- MnCoBe4 in F-43m: r2SCAN cell volume V 211.0 Å³, number of formula units Z 4